Calculated properties

Ba₄Pa₃VO₁₂ in Im3̄m | DFT-r2SCAN | mean ε2 over 800–2500 nm (interband only, no Drude term): 0.25
Zr3CoAl3Si2 in P-62m | DFT-r2SCAN | mean ε2 over 800–2500 nm (interband only, no Drude term): 28